Computed values

Task: estimate the r2SCAN result for NbTaScO6 [P4_2nm, No. 102].
Answer: maximum sphere-projected spin moment 0.43 μB and energy change from the most favourable altermagnetic order to the most favourable competing order -6.5 meV per magnetic atom

Task: estimate the r2SCAN result for Mn3FeGe2 [Ibam].
Answer: maximum sphere-projected spin moment 3.72 μB and energy change from the most favourable altermagnetic order to the most favourable competing order -158 meV per magnetic atom

Q: What does r2SCAN give for SrRh2Sb2 [P4/nmm]?
A: The maximum sphere-projected spin moment is 0.31 μB.

Task: estimate the r2SCAN result for FeTi2Sb [P2_1/m, No. 11].
Answer: maximum sphere-projected spin moment 2.31 μB

Q: What does r2SCAN give for MnMo5Ta6 [Immm, No. 71]?
A: The maximum sphere-projected spin moment is 2.95 μB.

Q: What does r2SCAN+rVV10 give for UO2I [Cmcm, No. 63]?
A: The maximum sphere-projected spin moment is 0.87 μB.

Task: estimate the r2SCAN result for Ga3FeHf3 [C2/m, No. 12].
Answer: maximum sphere-projected spin moment 2.47 μB

Task: estimate the r2SCAN result for CuCo3Y2Ge4 [P-4m2, No. 115].
Answer: maximum sphere-projected spin moment 1.57 μB

Task: estimate the r2SCAN result for Ga2Co4La3 [C2/m, No. 12].
Answer: maximum sphere-projected spin moment 1.56 μB

Q: What does r2SCAN give for Ir5Fe2V [Fmm2, No. 42]?
A: The maximum sphere-projected spin moment is 3.07 μB and the energy change from the most favourable altermagnetic order to the most favourable competing order is -285 meV per magnetic atom.

Task: estimate the r2SCAN result for AmPaBa2O6 [R-3m, No. 166].
Answer: maximum sphere-projected spin moment 5.32 μB

Q: What does r2SCAN+U+rVV10 give for Sn2CrCsBr8 [P-1, No. 2]?
A: The maximum sphere-projected spin moment is 2.90 μB.

Task: estimate the r2SCAN result for Cr3InMg2S8 [R-3m, No. 166].
Answer: maximum sphere-projected spin moment 2.79 μB

Task: estimate the r2SCAN result for Rh9CrMg2 [P4/mmm, No. 123].
Answer: maximum sphere-projected spin moment 2.59 μB

Task: estimate the r2SCAN+rVV10 result for KIrCl6 [C2/c].
Answer: maximum sphere-projected spin moment 0.85 μB and energy change from the most favourable altermagnetic order to the most favourable competing order -24 meV per magnetic atom

Q: What does r2SCAN give for IrPdAgF6 [P4_2nm, No. 102]?
A: The maximum sphere-projected spin moment is 1.29 μB and the energy change from the most favourable altermagnetic order to the most favourable competing order is -12 meV per magnetic atom.